compound  space group  case  functional  remark  result
La2Pd6Sn  P-3m1  (10-10) surface, 9.9 Å film  HSE06  -  calculated band gap 0.00 eV
Ba2Zn2Bi2O  P63/mmc  -  r2SCAN+SOC  The undoped crystal's own electrons and holes change the coefficient by 10 μV/K or more up to 10¹⁸ per cm³ at 300 K, up to 10¹⁹ at 600 K and up to 10²⁰ at 900 K, and the second set's often at heavier doping and lower temperature too. Those values, of which some even have their sign reversed, hang on the gap, and on giving electrons and holes the same relaxation time. r2SCAN can close a real gap  Sa (undoped, 300 K) -14 μV/K; Sa (undoped, 600 K) -55 μV/K; Sa (undoped, 900 K) -86 μV/K
tetragonal FeV4W  P4/mmm, No. 123  -  r²SCAN  -  density of states at the Fermi energy including spin-orbit interaction 0.69 per eV per atom; atomisation energy per atom including spin-orbit effects 5.20 eV/atom
tetragonal CoNi2V  I-4m2, No. 119  -  r²SCAN  -  product of resistivity and electron mean free path along the least favourable axis 11.6 ×10⁻¹⁶ Ω m²; degree of transport spin polarisation 17 %
Rb3BAsP  Cc  -  r2SCAN+rVV10  -  V/N 32.9 Å^3/atom
triclinic C14H11N2O11Tb  P-1, No. 2  -  r2SCAN+rVV10 shifted to the HSE06 gap  -  static index of refraction (electronic only) 1.80; optical permittivity ε_opt 3.23; refractive index at a wavelength of 589 nm 1.85; double refraction at long wavelengths 0.409; birefringence at a wavelength of 589 nm 0.468; constringence 18
monoclinic SSe2Zr  P2_1/m, No. 11  free carriers (electrons)  HSE06+SOC  -  Seebeck coefficient at 900 K and a carrier concentration of 1e+18 cm⁻³ -662 μV/K; Seebeck coefficient at 900 K and a carrier concentration of 1e+19 cm⁻³ -469 μV/K; Seebeck coefficient at 900 K and a carrier concentration of 1e+20 cm⁻³ -276 μV/K; Seebeck coefficient at 900 K and a carrier concentration of 1e+21 cm⁻³ -119 μV/K
Sr2ZnTeO6  C2/m  -  r²SCAN  -  V/N 12.6 Å^3/atom